Task: estimate the r²SCAN and r²SCAN+rVV10 result for Rb2Te2 in Pbam.
Answer: static k value 9.2

Q: What does r²SCAN+D3(BJ) give for MgCd2Be2Te5 in I-4m2 (+2.25% shear strain between [001] and [110])?
A: The calculated band-gap energy is 2.10 eV.

Task: estimate the r²SCAN result for Y2Pt9Ga in P4/mmm.
Answer: DOS at the Fermi level (SOC included) 0.74 per eV per atom

Q: What does r²SCAN give for Hf2MoAl3 in R-3m?
A: The theoretical density is 8.474 g/cc, the mean nearest-neighbour distance is 2.785 Å, the a-axis lattice constant is 5.265 Å, the c-axis lattice parameter is 13.07 Å and the average distance from the Hf site to its 16 nearest neighbors is 3.136 Å.